DFT results

Sc2Os12P7 in P-6 | r²SCAN | Fermi-surface variation of the superconducting energy gap Δ calculated with r2SCAN: 23 % | r2SCAN superconducting coherence length in the clean limit: 155 nm | λ_L (clean limit, r2SCAN): 115 nm | r2SCAN product λ⟨ω²⟩ of EPC constant and mean square phonon frequency: 336 meV² | ω_ln: 19.3 meV
La3Pd4Ge2Si2 in Immm | r²SCAN | interband ε_2 at 3 eV: 10 | interband ε_2 at 5 eV: 7.7
copper disulfide in R-3m | r²SCAN | electric field gradient V_zz at Cu: -0.75 ×10²¹ V/m² | Cu-site field-gradient asymmetry parameter: 0.00 | size of the Cu NMR quadrupolar coupling C_Q: 3.97 MHz | highest Cu NQR frequency: 1.99 MHz | electric field gradient V_zz at S: 17.9 ×10²¹ V/m² | S-site field-gradient asymmetry parameter: 0.00
CuMg2GaSe4 in I-42m, missing Ga atom, defect formation energy minimized over growth conditions | r²SCAN with HSE06 band edges | charge-state +1 formation energy (E_F at the VB maximum): 2.32 eV | charge-state -3 formation energy (E_F at the VB maximum): 6.52 eV
C11H11FN2OS in P-1 | HSE06 | calculated E_gap: 4.13 eV
DyCuCd in P-62m | r²SCAN | plasma energy: 4.28 eV | root mean square (RMS) electron velocity on the Fermi surface: 5.11 ×10⁵ m/s | ρ·λ: 14.8 ×10⁻¹⁶ Ω m² | lowest Drude plasma frequency: 3.69 eV | Drude plasma energy (maximum over directions): 5.26 eV | ρλ along the most favorable axis: 8.98 ×10⁻¹⁶ Ω m²
Ca2AuP in R3m | GGA-PBEsol | Hill shear modulus: 18.95 GPa | Young's modulus (Voigt–Reuss–Hill average): 49.45 GPa | elastic stiffness constant C11: 70.23 GPa | elastic stiffness constant C12: 32.20 GPa | elastic stiffness constant C13: 28.97 GPa
Te2Se in R3m | HSE06 with spin–orbit coupling | undoped electrical conductivity over relaxation time along the a axis at 300 K: 0.00083 ×10¹⁸ per Ω m s | undoped electrical conductivity over relaxation time along the a axis at 600 K: 0.15 ×10¹⁸ per Ω m s | undoped electrical conductivity over relaxation time along the a axis at 900 K: 1.2 ×10¹⁸ per Ω m s | undoped electrical conductivity over relaxation time along the c axis at 300 K: 0.00047 ×10¹⁸ per Ω m s | undoped electrical conductivity over relaxation time along the c axis at 600 K: 0.077 ×10¹⁸ per Ω m s | undoped electrical conductivity over relaxation time along the c axis at 900 K: 0.59 ×10¹⁸ per Ω m s
Cs2MgF4 in I4/mmm | r²SCAN | m_e* in the ab plane: 0.49 mₑ | c-axis electron effective mass: 0.47 mₑ
EuTl3 in Pm-3m | r²SCAN (remark: metallic, and in good metals electrons carry most of the heat) | Pugh's ratio B/G: 2.28 | longitudinal acoustic velocity: 2.32 km s⁻¹ | shear wave velocity: 1.22 km s⁻¹ | average sound velocity: 1.36 km s⁻¹ | Debye temperature T_D: 133 K | amorphous limit of the lattice thermal conductivity: 0.28 W m-1 K-1
Ti5Mn4Pd in P4/mmm | r²SCAN (remark: metallic, and in good metals electrons carry most of the heat) | Pugh's ratio B/G: 1.74 | longitudinal acoustic velocity: 5.71 km s⁻¹ | shear wave velocity: 3.25 km s⁻¹ | average sound velocity: 3.62 km s⁻¹ | Debye temperature T_D: 448 K | amorphous limit of the lattice thermal conductivity: 1.2 W m-1 K-1
Ca2Ag3USe6 in C2/m | r²SCAN+rVV10 | electric field gradient V_zz at Ca: 0.96 ×10²¹ V/m² | Ca-site field-gradient asymmetry parameter: 0.52 | size of the Ca NMR quadrupolar coupling C_Q: 0.944 MHz | highest Ca NQR frequency: 0.197 MHz
Sr2Ni3P4 in P-4m2 | GGA-PBEsol | min. optical phonon freq. at Γ (imag. as negative): 113.1 cm⁻¹ | phonon-limited basal-plane resistivity at 300 K: 27.48 μΩ·cm | e-ph resistivity at 300 K (I ∥ c): 28.01 μΩ·cm | electron-phonon coupling parameter: 0.376 | electronic mean free path at T = 300 K: 5.622 nm
magnesium cyanamide in P63/mmc, missing N atom | r²SCAN with HSE06 band edges | zero-phonon line energy E_ZPL for capture of a hole by the defect with charge 0: 3.97 eV | lattice reorganization energy λ (h⁺ capture, initial q = 0): 1.34 eV | mean phonon energy ħω for hole capture at q = 0: 109 meV | Huang–Rhys factor S (lower bound, hole capture, q = 0): 12.2 | classical hole capture barrier (q = 0): 1.29 eV | emission maximum assuming radiative hole capture by a center of charge 0: 2.63 eV
Ag2MgSiS4 in I-4, N incorporated on the S sublattice, defect formation energy minimized over growth conditions | r²SCAN with HSE06 band edges (remark: further charges may be stable) | charge-state +1 formation energy (E_F at the VB maximum): 3.56 eV | charge-state 0 formation energy (E_F at the VB maximum): 2.98 eV | charge-state -1 formation energy (E_F at the VB maximum): 3.79 eV
MgPd3Ga2 in P-3m1 | r²SCAN | bulk modulus K: 139 GPa
Ti4ON3 in Pm-3m | PBEsol+DMFT at 600 K | magnetic-ion contribution to the states at the poorer edge of the DMFT gap (0 if there is no gap or a wide band sets it): 0.00 %
GaGe2Si2As (014) in P212121 | r²SCAN | E_surf: 1.01 J/m2
LiY4Zn3 in I4/mmm | r²SCAN | magnetic moment: 0.00 Bohr magnetons per atom
Ni8Pt2Ge in C2/m | r²SCAN | Pt spin moment magnitude (with SOC): 0.27 Bohr magnetons | total spin magnetization with SOC: 4.89 μB per formula unit
YbFe2P2 in I4/mmm | r²SCAN | calculated band gap with SOC: 0.00 eV
RbMgUBr6 in P-31c | r²SCAN+U | local magnetic moment on U: 2.79 Bohr magnetons
Y8Te3Se3S in R-3m | r²SCAN+rVV10 | shortest Y–S bond length: 2.73 Å | shortest Y–Se bond length: 2.80 Å | shortest Y–Te bond length: 3.06 Å
La2Pd5Ag in I4/mmm | r²SCAN (remark: metallic, and in good metals electrons carry most of the heat) | Pugh's ratio B/G: 2.45 | longitudinal acoustic velocity: 4.14 km s⁻¹ | shear wave velocity: 2.13 km s⁻¹ | average sound velocity: 2.38 km s⁻¹ | Debye temperature T_D: 266 K | amorphous limit of the lattice thermal conductivity: 0.66 W m-1 K-1